Q: What does r2SCAN meta-GGA give for CuRh2Mo (space group Pmmn)?
A: The states at the Fermi level per eV per atom of its element (Mo 4d) is 0.61, the states at the Fermi level per eV per atom of its element (Rh 4d) is 0.41 and the states at the Fermi level per eV per atom of its element (Cu 3d) is 0.14.

Task: estimate the r2SCAN meta-GGA result for Ga2ZnNi2 (space group P4/mbm).
Answer: states at the Fermi level per eV per atom of its element (Ni 3d) 0.25, states at the Fermi level per eV per atom of its element (Zn 3d) 0.005, states at the Fermi level per eV per atom of its element (Ga 4s) 0.029 and states at the Fermi level per eV per atom of its element (Ga 4p) 0.17

Q: What does r2SCAN meta-GGA give for LaIr2SnSb (space group P4/nmm)?
A: The states at the Fermi level per eV per atom of its element (La 5d) is 0.54, the states at the Fermi level per eV per atom of its element (La 4f) is 0.070, the states at the Fermi level per eV per atom of its element (Ir 5d) is 0.33, the states at the Fermi level per eV per atom of its element (Sn 5s) is 0.021, the states at the Fermi level per eV per atom of its element (Sn 5p) is 0.27 and the states at the Fermi level per eV per atom of its element (Sb 5s) is 0.023.

Task: estimate the r2SCAN meta-GGA result for Au2Cu3Ni2 (space group C2/m).
Answer: states at the Fermi level per eV per atom of its element (Ni 3d) 0.82, states at the Fermi level per eV per atom of its element (Cu 3d) 0.10 and states at the Fermi level per eV per atom of its element (Au 5d) 0.097

Q: What does r2SCAN meta-GGA give for AuRh6Sc5 (space group Immm)?
A: The states at the Fermi level per eV per atom of its element (Sc 3d) is 0.27, the states at the Fermi level per eV per atom of its element (Rh 4d) is 0.22 and the states at the Fermi level per eV per atom of its element (Au 5d) is 0.087.

Q: What does r2SCAN meta-GGA give for hcp Pt?
A: The states at the Fermi level per eV per atom of its element (Pt 5d) is 1.49.

Q: What does r2SCAN meta-GGA give for NdPt2 (space group Fd-3m)?
A: The states at the Fermi level per eV per atom of its element (Nd 5d) is 0.31 and the states at the Fermi level per eV per atom of its element (Pt 5d) is 0.15.

Task: estimate the r2SCAN+rVV10 result for VPdSe4 (space group C2/m).
Answer: states at the Fermi level per eV per atom of its element (Pd 4d) 0.12, states at the Fermi level per eV per atom of its element (V 3d) 0.79 and states at the Fermi level per eV per atom of its element (Se 4p) 0.29

Task: estimate the r2SCAN meta-GGA result for ZrAgZnIn (space group Pmmm).
Answer: states at the Fermi level per eV per atom of its element (Zr 4d) 1.69, states at the Fermi level per eV per atom of its element (Ag 4d) 0.14, states at the Fermi level per eV per atom of its element (Zn 3d) 0.013, states at the Fermi level per eV per atom of its element (In 5s) 0.015 and states at the Fermi level per eV per atom of its element (In 5p) 0.34

Q: What does r2SCAN meta-GGA give for Co3Ca (space group R-3m)?
A: The states at the Fermi level per eV per atom of its element (Ca 3d) is 0.19 and the states at the Fermi level per eV per atom of its element (Co 3d) is 0.51.

Task: estimate the r2SCAN meta-GGA result for AlPd6La2 (space group R-3m).
Answer: states at the Fermi level per eV per atom of its element (La 5d) 0.53, states at the Fermi level per eV per atom of its element (La 4f) 0.043, states at the Fermi level per eV per atom of its element (Pd 4d) 0.10 and states at the Fermi level per eV per atom of its element (Al 3p) 0.37

Task: estimate the r2SCAN meta-GGA result for AlFe6Ta5 (space group Immm).
Answer: states at the Fermi level per eV per atom of its element (Ta 5d) 0.59, states at the Fermi level per eV per atom of its element (Fe 3d) 0.52 and states at the Fermi level per eV per atom of its element (Al 3p) 0.32

Q: What does r2SCAN meta-GGA give for V2La2N3 (space group C2/m)?
A: The states at the Fermi level per eV per atom of its element (La 5d) is 0.38, the states at the Fermi level per eV per atom of its element (La 4f) is 0.099, the states at the Fermi level per eV per atom of its element (V 3d) is 0.95 and the states at the Fermi level per eV per atom of its element (N 2p) is 0.088.

Task: estimate the r2SCAN meta-GGA result for CuNiNb (space group P6/mmm).
Answer: states at the Fermi level per eV per atom of its element (Nb 4d) 1.13, states at the Fermi level per eV per atom of its element (Ni 3d) 0.69 and states at the Fermi level per eV per atom of its element (Cu 3d) 0.15

Task: estimate the r2SCAN meta-GGA result for PtPdYLa (space group Amm2).
Answer: states at the Fermi level per eV per atom of its element (La 5d) 0.79, states at the Fermi level per eV per atom of its element (La 4f) 0.087, states at the Fermi level per eV per atom of its element (Y 4d) 0.78, states at the Fermi level per eV per atom of its element (Pd 4d) 0.085 and states at the Fermi level per eV per atom of its element (Pt 5d) 0.13

Q: What does r2SCAN meta-GGA give for Sc4IrPd2 (space group R-3m)?
A: The states at the Fermi level per eV per atom of its element (Sc 3d) is 0.36, the states at the Fermi level per eV per atom of its element (Ir 5d) is 0.071 and the states at the Fermi level per eV per atom of its element (Pd 4d) is 0.072.

Task: estimate the r2SCAN meta-GGA result for InPd4La2Sb3 (space group P-4m2).
Answer: states at the Fermi level per eV per atom of its element (La 5d) 0.50, states at the Fermi level per eV per atom of its element (La 4f) 0.10, states at the Fermi level per eV per atom of its element (Pd 4d) 0.22, states at the Fermi level per eV per atom of its element (In 5s) 0.097, states at the Fermi level per eV per atom of its element (In 5p) 0.30 and states at the Fermi level per eV per atom of its element (Sb 5s) 0.030

Task: estimate the r2SCAN meta-GGA result for Cu3Ni2 (space group R-3m).
Answer: states at the Fermi level per eV per atom of its element (Ni 3d) 1.58 and states at the Fermi level per eV per atom of its element (Cu 3d) 0.13

Q: What does r2SCAN meta-GGA give for Sc4AsPS2 (space group P2/m)?
A: The states at the Fermi level per eV per atom of its element (Sc 3d) is 0.64, the states at the Fermi level per eV per atom of its element (As 4s) is 0.003, the states at the Fermi level per eV per atom of its element (As 4p) is 0.078, the states at the Fermi level per eV per atom of its element (P 3p) is 0.060 and the states at the Fermi level per eV per atom of its element (S 3p) is 0.065.

Task: estimate the r2SCAN meta-GGA result for NiAl (space group C2/m).
Answer: states at the Fermi level per eV per atom of its element (Ni 3d) 0.44 and states at the Fermi level per eV per atom of its element (Al 3p) 0.20

Q: What does r2SCAN meta-GGA give for CaMgIr2Ga2 (space group P-3m1)?
A: The states at the Fermi level per eV per atom of its element (Ca 3d) is 0.23, the states at the Fermi level per eV per atom of its element (Ir 5d) is 0.30, the states at the Fermi level per eV per atom of its element (Ga 4s) is 0.055 and the states at the Fermi level per eV per atom of its element (Ga 4p) is 0.33.

Task: estimate the r2SCAN meta-GGA result for ZrPd2Si2 (space group Cmc21).
Answer: states at the Fermi level per eV per atom of its element (Zr 4d) 0.82, states at the Fermi level per eV per atom of its element (Pd 4d) 0.22 and states at the Fermi level per eV per atom of its element (Si 3p) 0.22

Q: What does r2SCAN meta-GGA give for AgIr3La2As4 (space group P-4m2)?
A: The states at the Fermi level per eV per atom of its element (La 5d) is 0.37, the states at the Fermi level per eV per atom of its element (La 4f) is 0.10, the states at the Fermi level per eV per atom of its element (Ir 5d) is 0.63, the states at the Fermi level per eV per atom of its element (Ag 4d) is 0.11, the states at the Fermi level per eV per atom of its element (As 4s) is 0.048 and the states at the Fermi level per eV per atom of its element (As 4p) is 0.27.

Task: estimate the r2SCAN meta-GGA result for V6FeRu (space group Cmmm).
Answer: states at the Fermi level per eV per atom of its element (V 3d) 0.54, states at the Fermi level per eV per atom of its element (Fe 3d) 0.50 and states at the Fermi level per eV per atom of its element (Ru 4d) 0.23

Q: What does r2SCAN meta-GGA give for Cu7Pt (space group Fm-3m)?
A: The states at the Fermi level per eV per atom of its element (Pt 5d) is 0.21 and the states at the Fermi level per eV per atom of its element (Cu 3d) is 0.089.

Q: What does r2SCAN meta-GGA give for Hf3TiCr8 (space group P3m1)?
A: The states at the Fermi level per eV per atom of its element (Hf 5d) is 0.26, the states at the Fermi level per eV per atom of its element (Ti 3d) is 0.40 and the states at the Fermi level per eV per atom of its element (Cr 3d) is 0.58.

Q: What does r2SCAN meta-GGA give for Sn3Rh4La2As (space group P-4m2)?
A: The states at the Fermi level per eV per atom of its element (As 4p) is 0.17.

Task: estimate the r2SCAN meta-GGA result for Ca2GeN2 (space group Cmce).
Answer: states at the Fermi level per eV per atom of its element (Ca 3d) 0.016, states at the Fermi level per eV per atom of its element (Ge 4s) 0.014, states at the Fermi level per eV per atom of its element (Ge 4p) 0.054 and states at the Fermi level per eV per atom of its element (N 2p) 0.039

Task: estimate the r2SCAN meta-GGA result for InRhBa2 (space group Amm2).
Answer: states at the Fermi level per eV per atom of its element (Ba 5d) 0.41, states at the Fermi level per eV per atom of its element (Rh 4d) 0.29, states at the Fermi level per eV per atom of its element (In 5s) 0.018 and states at the Fermi level per eV per atom of its element (In 5p) 0.53

Q: What does r2SCAN meta-GGA give for PtMnAgO6 (space group C2/c)?
A: The states at the Fermi level per eV per atom of its element (Ag 4d) is 0.49, the states at the Fermi level per eV per atom of its element (Mn 3d) is 0.30, the states at the Fermi level per eV per atom of its element (Pt 5d) is 0.92 and the states at the Fermi level per eV per atom of its element (O 2p) is 0.49.

Task: estimate the r2SCAN meta-GGA result for Zn5Ni4Ta (space group P4/mmm).
Answer: states at the Fermi level per eV per atom of its element (Ta 5d) 0.84, states at the Fermi level per eV per atom of its element (Ni 3d) 0.66 and states at the Fermi level per eV per atom of its element (Zn 3d) 0.013

Q: What does r2SCAN meta-GGA give for Ni5FeV4 (space group P4/mmm)?
A: The states at the Fermi level per eV per atom of its element (V 3d) is 0.98, the states at the Fermi level per eV per atom of its element (Fe 3d) is 0.53 and the states at the Fermi level per eV per atom of its element (Ni 3d) is 0.47.